crystal & space group & case & functional & remark & result \\
\hline
C6H12Cl4N2O2Sn & P-1 & - & HSE06 & - & computed least direct gap 5.30 eV; computed band gap with spin-orbit coupling 5.15 eV; computed least direct gap with spin-orbit coupling 5.30 eV \\
HfTaAl4 & F-43m & - & r2SCAN & - & computed band gap 0.00 eV \\
Mg2(AsO4)F & Cc & - & r2SCAN & - & mean Bader charge (Mg) 1.78 e; mean Bader charge (As) 2.88 e; mean Bader charge (O) -1.38 e; mean Bader charge (F) -0.91 e \\
cubic lithium antimonide & - & - & r2SCAN & - & highest polar longitudinal frequency 342 cm-1 \\
Na2BiInSe4 & P2/m & - & r2SCAN+rVV10 & - & distance to the next valence band 0.52 eV \\
LaNiGa5 & P4/mmm & - & MACE-MPA-0 (machine-learned potential) & - & shear modulus (Hill average) 47.03 GPa; Young's modulus (Hill average) 115.7 GPa; elastic constant C11 144.3 GPa; elastic constant C12 33.58 GPa; elastic constant C13 37.33 GPa; elastic constant C33 138.8 GPa \\
KAcTe2 & R-3m & - & PBEsol & - & volume 40.0 Å³/atom \\
LiCa2NTe & P4/mmm & - & PBEsol & - & volume 19.7 Å³/atom \\
CsK2InCl6 & R3 & -2% (0001) biaxial strain & HSE06+BSE & - & binding energy of the lowest direct exciton 1.963 eV; energy of the lowest bright exciton 3.800 eV; refractive index at 589 nm with excitons 1.737 \\
BiInTeS2 & P21/m & V_Te, at the chemical potential limit most favorable to the defect & r2SCAN+rVV10 with HSE06 band edges & further charges may be stable & formation energy with Fermi level in mid gap 0.85 eV \\
Ba2ScO3Cl & P4/nmm & - & r2SCAN & - & shear modulus 39.4 GPa; Young's modulus 100 GPa; Poisson ratio 0.27; density 5.10 g/cm³; hydrostatic bulk modulus 69.2 GPa; universal anisotropy index 0.66 \\
YAlSi2 & P-3m1 & - & PBEsol & - & density of states within about 0.2 eV of the Fermi level 0.294 states/eV per atom; shear modulus (Hill average) 42.86 GPa; Young's modulus (Hill average) 110.4 GPa; elastic constant C11 146.6 GPa; elastic constant C12 72.91 GPa; elastic constant C13 55.01 GPa \\
MgHgS2(10-10) & P3m1 & top layer a half-occupied layer of MgS, then HgS, from the bulk band edges & HSE06 & - & surface ionization energy 6.26 eV \\
Ba2La2Ti4H3O9 & P63/mmc & - & r2SCAN & - & formation energy -2.71 eV/atom \\
BeZn4SSe4 & R3m & - & PET-OMat-S (machine-learned potential) & - & elastic constant C44 27.70 GPa; Poisson's ratio (Hill average) 0.281; longitudinal speed of sound in a polycrystal 4.660 km/s; transverse speed of sound in a polycrystal 2.573 km/s; elastic Debye temperature 306.2 K \\
Ca3ScAl8 & R3m & - & r2SCAN & - & field gradient Vzz (Sc) 0.14 ×10²¹ V/m²; field gradient's asymmetry (Sc) 0.00; quadrupole coupling size (Sc) 0.725 MHz; highest NQR line (Sc) 0.155 MHz \\
Pd5Cu2Sb & I4/mmm & - & OFR2 & doubtful: it includes the strain energy of another functional's geometry & formation energy -0.25 eV/atom \\
GeSi3 & Cmcm & -2.25% (001) biaxial strain & r2SCAN & - & energy relative to the unstrained cell 14.33 meV/atom; mean in-plane stress, positive in tension -4.991 GPa \\
Sr4SnO6 & R-3c & - & r2SCAN & - & elastic constant (C11) 152 GPa; elastic constant (C12) 66.1 GPa; elastic constant (C13) 54.6 GPa; elastic constant (C33) 235 GPa; elastic constant (C44) 53.5 GPa; elastic constant (C14) 5.7 GPa \\
Co3CrN4 & I-42m & - & r2SCAN & - & field gradient Vzz (Cr) 3.05 ×10²¹ V/m²; field gradient's asymmetry (Cr) 0.00; quadrupole coupling size (Cr) 11.1 MHz; highest NQR line (Cr) 5.54 MHz; field gradient Vzz (N) -1.51 ×10²¹ V/m²; field gradient's asymmetry (N) 0.00 \\
La7IrPt4 & Cm & - & r2SCAN & - & elastic constant (C44) 6.1 GPa; elastic constant (C55) 16.4 GPa; elastic constant (C66) 26.6 GPa; elastic constant (C15) 1.7 GPa; elastic constant (C25) 3.1 GPa; elastic constant (C35) 5.3 GPa \\
BaSrMgAsP & Cmc21 & - & r2SCAN+rVV10 & - & bulk modulus 43 GPa \\
CaRuIrSi2 & I-4m2 & - & r2SCAN & - & bulk modulus 138 GPa \\
vasilite (Pd16S7) & - & - & r2SCAN & - & unscreened plasma energy of free electrons 1.88 eV; lowest plasmon 16.93 eV; sunlight absorbed by an opaque piece 49 %; daylight through a 10 nm film 34 %; mean interband ε2 from 800 to 2500 nm 33 \\